SrGeS2 [#166] / PET-OMat-S (machine-learned potential) (remark: without LO-TO splitting) / highest-frequency Γ mode without LO–TO splitting: 238 1/cm